| Formula | Space group | System | Theory | Remark | Result |
|---|---|---|---|---|---|
| 2H-niobium disulfide | - | - | GFN1-xTB (tight binding) | doubtful: it relaxed to a cell whose proportions differ from the given one's by over 8% | density of states within about 0.2 eV of the Fermi energy 1.454 states/eV per atom; relative energy E_rel (reference: R3m structure) 8.65 meV/atom |
| rhombohedral Ba₃Tm₄O₉ | R32 | - | DFT (r2SCAN) | signs depend on the cell's orientation | piezoelectric strain tensor component d11 0.4 pC/N |
| tetragonal Ti₃AuZn₂ | P4/mmm | - | DFT (r2SCAN) | - | 3d orbital population per Ti atom (occupied states) 3.1; band center ε_3d − EF of occupied Ti states -1.45 eV; 5d orbital population per Au atom (occupied states) 9.6; band center ε_5d − EF of occupied Au states -5.33 eV; 3d orbital population per Zn atom (occupied states) 9.9; band center ε_3d − EF of occupied Zn states -7.15 eV |
| cubic gold(100)/monoclinic lithium orthotantalate (010) stack | - | - | r²SCAN+rVV10 | this method failed a lab check: work of separation | W_sep 0.740 J/m² |
| orthorhombic Mg₂ZnSe₂S | Cmc2₁ | V_{Mg} | r²SCAN with HSE06 band edges | - | PL band width W(300 K) for electron capture by the -1 state 0.39 eV |
| tetragonal BaFeCoP₂ | I4̄m2 | neutral V_{Fe}, 25 atoms per supercell | DFT (r2SCAN) | - | mean radial displacement of the defect's first coordination shell (positive outward) -0.082 angstrom; greatest distance moved by any host atom 0.114 angstrom |
| monoclinic Tl₂TeI₈ | C2/m | - | r²SCAN+rVV10 | - | ΔE_hull 84 meV/atom; crystal binding energy relative to isolated atoms 1.98 eV per atom; calculated density 5.43 g cm⁻³; ΔHf (incl. SOC) -0.236 eV per atom |
| RhIn3 | P42/mnm | - | DFT (r2SCAN) | - | phonon free energy Fph(50 K) 20 meV/atom; phonon free energy Fph(100 K) 13 meV/atom; phonon free energy Fph(200 K) -16 meV/atom; phonon free energy Fph(298 K) -56 meV/atom; phonon free energy Fph(600 K) -223 meV/atom; phonon free energy Fph(1000 K) -505 meV/atom |